Formula	Symmetry	Case	Theory	Remark	Formation enthalpy [eV]
trigonal ZnMn₂O₆	P3̄1m, No. 162	neutral Mn vacancy (V_Mn), supercell size: 27 atoms, reference: pure elements	HSE06	doubtful: it includes the strain energy of another functional's geometry	11.23